Au6Sn5 in C2/m by HSEsol => calculated band-gap energy 0.00 eV
RbTl2InCl6 in R-3 by r²SCAN+rVV10 => centroid of the occupied In 5s PDOS (E$_{VBM}$ = 0) -6.27 eV, n(In 5p) per atom summed over filled states 1.4, n(Cl 3p) per atom summed over filled states 5.5, centroid of the occupied Cl 3p PDOS (E$_{VBM}$ = 0) -1.49 eV